First-principles data

We ran HSE06 hybrid DFT on the zinc vacancy (V_Zn) in Zn₄O₉As₂ [P2₁/c] (4e site (0.29, 0.74, 0.96)) and found that its (-1/-2) charge transition level above the VBM is 1.49 eV and its (-1/-2) charge transition level below the CBM is 2.31 eV.
We ran HSE06 hybrid DFT on an iridium dopant on an aluminum site (Ir_Al) in a-Al–O (40 at.% Al and 60 at.% O) (arithmetic mean over sites) (remark: this method failed its lab check; a learned potential made the glass) and found that its (+2/+1) charge transition level above the VBM is 0.75 eV, its (+2/+1) charge transition level below the CBM is 4.71 eV, its (+1/0) charge transition level above the VBM is 2.04 eV, its donor ionization energy (+1/0) is 3.42 eV, its acceptor ionization energy (0/-1) is 3.66 eV and its (0/-1) charge transition level below the CBM is 1.81 eV.
We ran HSE06 hybrid DFT on TiMgBaSe₄ [P4/nbm] and found that its theoretical smallest valence-to-conduction band gap at the same k-point is 3.090 eV.
We ran r2SCAN meta-GGA on Ba₅Ge₂Sb [I4/mcm] and found that its mean net atomic charge of Ba from Bader analysis is 1.11 e, its mean net atomic charge of Ge from Bader analysis is -1.68 e and its mean net atomic charge of Sb from Bader analysis is -1.97 e.
We ran r2SCAN meta-GGA on Ir₃RhFe₃ [P6₃/m] and found that its bandgap calculated with spin–orbit coupling (SOC) is 0.00 eV.
We ran r2SCAN meta-GGA on Rh2Pt8Ag [C2/m] and found that its total DOS at the Fermi energy calculated with SOC is 1.27 per eV per atom.
We ran r2SCAN meta-GGA on CuPd₃La₄ [Pmm2] and found that its (ρλ)_max (worst transport axis) is 19.3 ×10⁻¹⁶ Ω m².
We ran r2SCAN meta-GGA on Al₂RhLi [Fm-3m] and found that its Li–Al nearest-neighbor distance is 2.60 Å and its Rh–Al nearest-neighbor distance is 2.60 Å.